DFT-r2SCAN gives ScMg2Ni (space group I4/mmm) a unit cell volume of 300.6 Å³ and a number of formula units Z of 4. DFT-PBE predicts that rock-salt calcium sulphide (space group Fm-3m) has a unit cell volume of 186.4 Å³, a number of atoms in the cell of 8 and a volume per atom of 23.30 Å³.